DFT results

At the r²SCAN level, tetragonal DyCr2Ge2 [I4/mmm] shows a net non-4f magnetic moment of 0.00 μB per formula unit. According to vdW-DF-C09, InCuTiCl6 [P312] (remark: doubtful: it includes the strain energy of another functional's geometry) has an E_form of -1.40 eV atom⁻¹. According to r2SCAN+rVV10 shifted to the HSE06 gap, orthorhombic AgSe3I [Pmna] has a calculated absorption onset relative to the band gap of 0.32 eV, a lowest photon energy with direct absorption coefficient α_dir ≥ 10 μm⁻¹ of 2.84 eV, a direct absorption coefficient at 589 nm of 0.00 per μm and a maximum theoretical PV efficiency for a 0.5-micrometer-thick absorber (direct absorption only) of 12.2 %. According to HSE, substitutional neodymium on the cadmium site in cubic ordered Mg0.25Cd0.75Te [P-43m] (remark: 4f levels left out) has a (+/0) donor level above the valence band of 1.98 eV and a (+/0) donor level below the conduction band of 0.02 eV. At the r²SCAN level, RbSeO3F [Pnma] shows a V_zz(F) of 20.6 ×10²¹ V/m² and a fluorine electric field gradient (EFG) asymmetry parameter of 0.02. At the r2SCAN+SOC level, positive charge carriers (holes) in kesterite-type copper zinc silicon selenide (remark: The undoped crystal's own electrons and holes change the coefficient by 10 μV/K or more up to 10¹⁸ per cm³ at 900 K, and the second set's often at heavier doping and lower temperature too. Those values hang on the gap, and on giving electrons and holes the same relaxation time. r2SCAN usually makes a gap too narrow. HSE06 gives these bands a gap of 1.87 eV) shows a thermoelectric power (TEP) at 600 K with doping of 1e+18 per cubic centimetre of 690 μV K⁻¹, a thermoelectric power (TEP) at 600 K with doping of 1e+19 per cubic centimetre of 492 μV K⁻¹, a thermoelectric power (TEP) at 600 K with doping of 1e+20 per cubic centimetre of 301 μV K⁻¹ and a thermoelectric power (TEP) at 600 K with doping of 1e+21 per cubic centimetre of 138 μV K⁻¹. At the SevenNet-l3i5 (machine-learned potential) level, Mg2GaSi [Amm2] (-0.75% uniaxial strain along [100]) shows a minimum optical phonon frequency ω_min at the Γ point (imaginary modes negative) of 92.66 cm^-1. At the GGA-PBEsol level, rhombohedral SrMgS2O8 [R-3] shows a c33 of 77.53 GPa, a c44 of 40.45 GPa, a polycrystalline Poisson's ratio ν (Hill average) of 0.241, a v_L (polycrystal) of 5.538 km s⁻¹, a shear sound speed (polycrystalline) of 3.236 km s⁻¹ and a Debye temperature derived from elastic moduli of 470.6 K. At the r²SCAN level, trigonal Zr2N [P-3m1] shows a CIE L* of 75, an a* (CIELAB colour) of 2, a colour coordinate b* of 4 and a C* of 4. According to r2SCAN+rVV10, monoclinic NICl [P21/c] has an I quadrupolar coupling constant C_Q (absolute value) of 3090 MHz, a max. NQR freq. (I) of 926 MHz, a V_zz(Cl) of -22.0 ×10²¹ V/m², a chlorine electric field gradient (EFG) asymmetry parameter of 0.70, a Cl quadrupolar coupling constant C_Q (absolute value) of 43.5 MHz and a max. NQR freq. (Cl) of 23.5 MHz. At the r²SCAN level, ScZr9Al2 [P4/mmm] shows a real permittivity ε′ at 633 nm of -5.2 and an ε″(633 nm) of 23. According to r2SCAN with HSE06 band edges, substitutional chlorine on the oxygen site in orthorhombic MgTe2O5 [Pbcn] (Wyckoff 8d, x = 0.19, y = 0.21, z = 0.18, optimal growth conditions for forming this defect) has an energy of formation for net charge +1 with the electron chemical potential at the VBM of 0.30 eV, an energy of formation for net charge 0 with the electron chemical potential at the VBM of 2.60 eV and an energy of formation for net charge -1 with the electron chemical potential at the VBM of 4.36 eV. At the r²SCAN level, ScNbFe3Ge [P63mc] shows a density of 7.33 g/cm³, an E_compound − E_competing phases of 78 meV atom⁻¹, an atomization energy per atom of 5.01 eV atom⁻¹ and a DOS(E_F) of 0.70 per eV per atom. At the DFT-LDA level, ZnIn2SnN4 [I-42m] shows a minimum optical phonon frequency ω_min at the Γ point (imaginary modes negative) of 123.3 cm^-1. At the r²SCAN level, tetragonal Sr5Au2Bi [I4/mcm] shows a mean atoms-in-molecules (AIM) charge on Sr of 1.20 e, a mean atoms-in-molecules (AIM) charge on Au of -1.89 e and a mean atoms-in-molecules (AIM) charge on Bi of -2.25 e. According to r2SCAN+SOC, positive charge carriers (holes) in tetragonal AgCd2GaS4 [I-42m] has a thermoelectric power (TEP) at 600 K with doping of 1e+18 per cubic centimetre of 745 μV K⁻¹, a thermoelectric power (TEP) at 600 K with doping of 1e+19 per cubic centimetre of 547 μV K⁻¹, a thermoelectric power (TEP) at 600 K with doping of 1e+20 per cubic centimetre of 353 μV K⁻¹ and a thermoelectric power (TEP) at 600 K with doping of 1e+21 per cubic centimetre of 174 μV K⁻¹.